Computed values

r²SCAN+rVV10 predicts that KBaHgSbO6 [I-4m2, #119] has a conventional cell volume (20 atoms) of 287.0 Å³.
r²SCAN+rVV10 gives Bi2O3 [Pmn21] a unit cell volume (Z = 2) of 169.7 Å³.
LAK gives CdSiNSb [P3m1, #156] a cell volume V (Z = 1) of 88.74 Å³ and a volume per atom of 22.19 Å³.
r²SCAN+rVV10 predicts that Cs2Ni15Ir3In16Sb4 [R3m, #160] has a unit-cell volume (hexagonal axes) of 2368 Å³, a number of atoms in the cell of 120 and a volume per atom of 19.73 Å³.
HSE06 hybrid DFT predicts that Ti2Au4Cd3 [P-3m1] has a volume of the unit cell of 163.1 Å³, a number of atoms in the cell of 9 and a volume per atom of 18.13 Å³.
r2SCAN meta-GGA gives Mg2CuZn2 [Cmc21, #36] a unit cell volume (Z = 4) of 325.6 Å³.
r2SCAN meta-GGA gives Y6As3P2Se [C2/m] a unit-cell volume of 574.8 Å³ and a number of atoms in the cell of 24.
DFT-LDA predicts that TiZrN2 [P-6m2] has a volume of the conventional unit cell of 41.35 Å³ and a number of atoms in the cell of 4.
GFN1-xTB (tight binding) predicts that SnSi4C2Ge3 [Cm, #8] has a unit cell volume of 363.7 Å³ and a number of formula units Z of 2.
DFT (PBEsol) predicts that Ni3In2Se2 [R-3m, #166] has a volume of the unit cell (hexagonal axes, Z = 3) of 348.2 Å³.
MACE-MPA-0 (machine-learned potential) predicts that Ni4Cu3In7 [P3m1, #156] has a cell volume of 283.9 Å³, a number of atoms in the cell of 14 and a volume per atom of 20.28 Å³.
MACE-MPA-0 (machine-learned potential) predicts that CdSnSi2O7 [C2, #5] has a cell volume V (Z = 2) of 272.0 Å³.
DFT (PBEsol) gives CsYMnCl6 [P-31c, #163] a unit cell volume of 592.6 Å³ and a number of atoms in the cell of 18.
r²SCAN+rVV10 gives Ge2Zn3O5 [Cm, #8] a cell volume of 259.1 Å³ and a number of formula units Z of 2.
r²SCAN+SOC predicts that BaAu2GaGe [P4/nmm, #129] has a volume of the unit cell (Z = 2) of 225.1 Å³ and a volume per atom of 22.51 Å³.
DFT-LDA gives germanium ditelluride (GeTe2) [Fdd2, #43] a unit-cell volume (Z = 24) of 2470 Å³.
HSE06 hybrid DFT gives Pd2LiCd5 [Cmmm, #65] (remark: doubtful: it relaxed to a cell whose proportions differ from the given one's by over 8%) a unit cell volume of 289.6 Å³ and a number of atoms in the cell of 16.
r2SCAN meta-GGA gives Be3B13N15 [R3m, #160] a unit cell volume (hexagonal axes) of 592.4 Å³ and a number of formula units Z of 3.
r²SCAN+rVV10 gives Cs8Rb3O4 [P-3m1, #164] a conventional cell volume (15 atoms) of 700.9 Å³.
PET-OMat-S (machine-learned potential) gives fcc copper a unit cell volume of 47.13 Å³ and a number of atoms in the cell of 4.
r²SCAN+rVV10 predicts that HfICl2 [Pmmn] has a unit cell volume (16 atoms) of 498.9 Å³.
r2SCAN meta-GGA predicts that ReRuAl [P4mm, #99] has a unit cell volume of 82.98 Å³ and a number of atoms in the cell of 6.
DFT (PBEsol) gives Ba3Ag2Zn4 [C2/m, #12] a unit-cell volume of 489.3 Å³ and a number of formula units Z of 2.
DFT (PBEsol) predicts that Ti4Mo [R-3m, #166] has a unit cell volume (hexagonal axes, Z = 3) of 242.4 Å³.
r2SCAN meta-GGA predicts that Sc8C3NS4 [R-3m] has a volume of the conventional unit cell (hexagonal axes) of 718.6 Å³ and a number of formula units Z of 3.
vdW-DF3-opt2 gives C14H14N4Se4 [P-1] a unit cell volume of 406.6 Å³ and a number of formula units Z of 1.
r2SCAN meta-GGA gives gadolinium orthogallate (GdGaO3) [Pnma, #62] a unit-cell volume of 224.4 Å³ and a number of atoms in the cell of 20.
r2SCAN meta-GGA gives face-centered cubic palladium a volume of the conventional unit cell of 59.91 Å³, a number of atoms in the cell of 4 and a volume per atom of 14.98 Å³.
r2SCAN meta-GGA gives HfCoRhZn [F-43m] a unit cell volume of 230.2 Å³ and a number of atoms in the cell of 16.
r²SCANh gives CdWN2 [P63mc] a unit-cell volume of 94.80 Å³, a number of atoms in the cell of 8 and a volume per atom of 11.85 Å³.
BEEF-vdW predicts that sodium molybdate (Na2MoO4) [Fd-3m, #227] has a unit cell volume of 791.3 Å³, a number of atoms in the cell of 56 and a volume per atom of 14.13 Å³.
r2SCAN meta-GGA gives Ba2Ag [I4/mcm, #140] a cell volume (12 atoms) of 526.5 Å³.